Q: What does r²SCAN give for CsGaHP3O10 (C2)?
A: The ρ is 3.30 g/cc, the energy relative to competing phases is -7 meV/atom and the cohesive energy of the solid is 5.05 eV per atom.
As measured, CsGaHP3O10 (orthorhombic) has a density of 3.302 g/cm³ (calculated from X-ray cell).